PBEsol run on SnSiN2O (Cc, no. 9) finished: unit cell volume (Z = 4) = 301.6 Å³, volume per atom = 15.08 Å³
r²SCAN run on Sc-Ir-Ga compound Sc2IrGa (Fm-3m, no. 225) finished: unit-cell volume = 282.0 Å³, number of formula units Z = 4
PET-OMat-S (machine-learned potential) run on Ru-Co-Ni-Al compound RuCoNi2Al4 (Pmm2, no. 25) finished: unit-cell volume = 98.81 Å³, number of formula units Z = 1
SevenNet-l3i5+D3(BJ) (machine-learned potential) run on Ga8Se5S3 (Cm) finished: unit cell volume = 748.2 Å³, number of atoms in the cell = 32, volume per atom = 23.38 Å³
PBE+U run on Sr-Gd-Bi compound SrGdBi3 (Pnna, no. 52) finished: unit-cell volume = 675.6 Å³, number of atoms in the cell = 20
MACE-MPA-0 (machine-learned potential) run on Mo-Au-Ag compound MoAu2Ag (P4/mmm, no. 123) finished: unit cell volume = 68.45 Å³, number of atoms in the cell = 4
r²SCAN run on lanthanum cobalt germanide (La2CoGe6) (Pm, no. 6) finished: unit-cell volume (9 atoms) = 192.1 Å³, volume per atom = 21.34 Å³
rigid-ion Morse (force field) run on Sn3SiO8 (R-3) finished: unit-cell volume (hexagonal axes, 36 atoms) = 370.1 Å³
r2SCAN+rVV10 run on Pb2BrCl3 (Pmc21) finished: cell volume V (12 atoms) = 318.1 Å³
r²SCAN run on rubidium protactinium selenide (RbPaSe3) (Pnma, no. 62) finished: unit cell volume (Z = 4) = 656.4 Å³, volume per atom = 32.82 Å³
GFN1-xTB (tight binding) run on gallium phosphide (P-6m2, no. 187) finished: unit cell volume = 38.95 Å³, number of formula units Z = 1
r²SCAN run on La-Ni-Zn compound La3Ni3Zn (Cmcm, no. 63) finished: unit cell volume = 588.6 Å³, number of formula units Z = 4, volume per atom = 21.02 Å³
PBEsol run on Fe2Pd4Se3S (Cm, no. 8) finished: volume of the unit cell = 298.5 Å³, number of formula units Z = 2
HSE06 run on half-Heusler ZrNiSn (F-43m) finished: cell volume = 226.4 Å³, number of formula units Z = 4, volume per atom = 18.87 Å³
r2SCAN+U run on bismuth manganese iron oxide (Bi4MnFe3O12) (P1, no. 1) finished: cell volume (20 atoms) = 251.0 Å³, volume per atom = 12.55 Å³
r²SCAN run on DyPt2Be3 (P6/mmm) finished: conventional cell volume (Z = 1) = 84.96 Å³
LDA run on CrN (I4/mmm) finished: volume of the unit cell (4 atoms) = 32.43 Å³
r²SCAN run on Cu2NiAl3 (P4/mmm) finished: unit cell volume (6 atoms) = 74.70 Å³
GFN1-xTB (tight binding) run on GeSi4 (Cm) finished: unit-cell volume (20 atoms) = 448.7 Å³
r²SCAN run on Zr-Mo-In compound Zr2MoIn (P4/mmm, no. 123) finished: volume of the conventional unit cell (Z = 1) = 81.80 Å³, volume per atom = 20.45 Å³
AM05 run on In3P2As (P3m1) finished: unit-cell volume (Z = 1) = 158.7 Å³
r²SCAN run on MgV64Si31C32 (P-6m2, no. 187) finished: volume of the unit cell = 1435 Å³, number of formula units Z = 1
rigid-ion Morse (force field) run on Ca4Al6O13 (I-43m) finished: volume of the conventional unit cell = 672.1 Å³, number of formula units Z = 2
PET-OMat-S (machine-learned potential) run on cobalt platinum arsenide (CoPtAs) (P4/nmm, no. 129) finished: volume of the conventional unit cell = 84.68 Å³, number of formula units Z = 2
PBEsol run on Hg2Ge2N3Cl3 (R3, no. 146) finished: volume of the unit cell (hexagonal axes) = 511.3 Å³, number of formula units Z = 3
r²SCAN run on magnesium rhodium iridium boride (Mg2Rh3Ir3B4) (Pm, no. 6) finished: conventional cell volume (Z = 1) = 150.5 Å³
LDA run on indium aluminum gallium arsenide (InAlGa2As4) (Amm2, no. 38) finished: volume of the unit cell (16 atoms) = 376.1 Å³
HSE06+D3 run on silver mercury tin sulfide (Ag2HgSnS4) (Pmn2_1, no. 31) finished: unit cell volume (16 atoms) = 380.3 Å³, volume per atom = 23.77 Å³
LDA run on Sc3Co2Ag3 (P-62m) finished: unit-cell volume = 127.2 Å³, number of formula units Z = 1
PET-OMat-S (machine-learned potential) run on vanadium niobium tantalum carbide (V2Nb3Ta2C7) (R3m, no. 160) finished: volume of the conventional unit cell (hexagonal axes) = 449.8 Å³, number of formula units Z = 3
MACE-MPA-0+D3(BJ) (machine-learned potential) run on YInGa4Al2N8 (Cm) finished: unit-cell volume = 393.4 Å³, number of formula units Z = 2, volume per atom = 12.29 Å³
MACE-MPA-0 (machine-learned potential) run on MnRh2WO8 (P2/m) finished: cell volume V = 136.0 Å³, number of atoms in the cell = 12